DFT results

r2SCAN+rVV10 run on amorphous Te₇₃In₁₄Ga₈Se₅ (remark: a learned potential made the glass) finished: specific mass = 5.67 g/cc
r2SCAN run on hexagonal LuSiB (P-6m2) finished: volumetric mass density = 8.46 g/cc, E_hull (compound itself excluded from the hull) = -5 meV/atom, E_coh = 5.75 eV per atom, N(E_F) = 0.15 per eV per atom
r2SCAN run on orthorhombic K₂CrSe₂ (Ibam) (remark: not the ground state) finished: volumetric mass density = 3.156 g/cc, mean distance to the closest neighbouring atom = 2.845 Å, a-axis lattice constant = 6.844 Å, lattice constant b = 13.58 Å, unit-cell edge length c = 6.527 Å, avg. NN distance at the Cr site (4 neighbors) = 2.532 Å
r2SCAN run on rhombohedral RuBO₃ (R-3c) finished: volumetric mass density = 5.79 g/cc, E_hull (compound itself excluded from the hull) = 57 meV/atom, E_coh = 5.95 eV per atom
r2SCAN run on rhombohedral CoZn (R-3m) finished: volumetric mass density = 8.54 g/cc, E_hull (compound itself excluded from the hull) = 105 meV/atom, E_coh = 3.05 eV per atom, N(E_F) = 0.71 per eV per atom
PBEsol run on tetragonal Ru₃CoPtNi (P4mm) finished: volumetric mass density = 13.47 g/cc, mean distance to the closest neighbouring atom = 2.552 Å, a-axis lattice constant = 2.631 Å, unit-cell edge length c = 10.97 Å, avg. NN distance at the Ru site (12 neighbors) = 2.617 Å
r2SCAN+U run on tetragonal lithium vanadyl silicate (P4/nmm) finished: volumetric mass density = 3.21 g/cc, E_hull (compound itself excluded from the hull) = -5 meV/atom
r2SCAN run on monoclinic Ca₃Fe₂O₇ (P2₁) finished: volumetric mass density = 4.22 g/cc, E_hull (compound itself excluded from the hull) = 1 meV/atom, E_coh = 5.39 eV per atom